Li2Ti3Sb2Te2 in P-3m1, double counting: fixed, bands: r2scan, kelvin: 600 by r²SCAN+DMFT at 600 K with a fixed double counting, paramagnetic → Eg (DMFT, paramagnetic) 0.0 eV, maximum single-axis long-lived local moment of the paramagnetic phase from DMFT 0.94 μ_B, maximum instantaneous local moment along a single axis (DMFT) 1.77 μ_B